Calculated properties

r2SCAN with HSE06 band edges run on Zn2Ge2AsP3 in C2, point defect Er_{Zn}, in the growth that favours it most finished: formation energy in the +1 charge state with the Fermi level at the valence band maximum = 1.74 eV, formation energy in the 0 charge state with the Fermi level at the valence band maximum = 3.29 eV, formation energy in the -1 charge state with the Fermi level at the valence band maximum = 5.09 eV, formation energy in the -2 charge state with the Fermi level at the valence band maximum = 7.13 eV, formation energy in the -3 charge state with the Fermi level at the valence band maximum = 9.06 eV